Computed values

r²SCAN+U predicts that Fe12V5O26(PO4) (C2) has a stabilization energy of the best altermagnetic state over the best non-altermagnetic state of 8.7 meV per magnetic atom, a mean altermagnetic spin-splitting energy ⟨ΔE⟩ of 0.145 eV and a maximum altermagnetic splitting ΔE_max of 0.42 eV.